Y3CBiN in No. 164 by r²SCAN => real part of the dielectric function at 633 nm 1.6, imaginary permittivity ε″ at 633 nm 11
Ir3TiSc2 in No. 123 by r²SCAN => real part of the dielectric function at 633 nm -1.7, imaginary permittivity ε″ at 633 nm 21
AlCo3Sc2 in No. 194 by r²SCAN => real part of the dielectric function at 633 nm -3.0, imaginary permittivity ε″ at 633 nm 20
ZnRh5Ta4 in No. 123 by r²SCAN => real part of the dielectric function at 633 nm 2.7, imaginary permittivity ε″ at 633 nm 27
MoNbZr in No. 74 by r²SCAN => real part of the dielectric function at 633 nm -1.4, imaginary permittivity ε″ at 633 nm 39
InVNb2 in No. 123 by r²SCAN => real part of the dielectric function at 633 nm 6.6, imaginary permittivity ε″ at 633 nm 29
Pt5MnSi in No. 123 by r²SCAN => imaginary permittivity ε″ at 633 nm 30
YNi4Ga6 in P-6m2 by r²SCAN => real part of the dielectric function at 633 nm -6.7, imaginary permittivity ε″ at 633 nm 20
AgCuCa4 in No. 15 by r²SCAN => real part of the dielectric function at 633 nm -11, imaginary permittivity ε″ at 633 nm 6.4
Zn6CuRhBa2 in No. 225 by r²SCAN => real part of the dielectric function at 633 nm 6.2, imaginary permittivity ε″ at 633 nm 15
Cu4ZrHf2Si4 in No. 71 by r²SCAN => real part of the dielectric function at 633 nm 12, imaginary permittivity ε″ at 633 nm 19
Cu4MgAs2 in No. 136 by r²SCAN => real part of the dielectric function at 633 nm 15, imaginary permittivity ε″ at 633 nm 20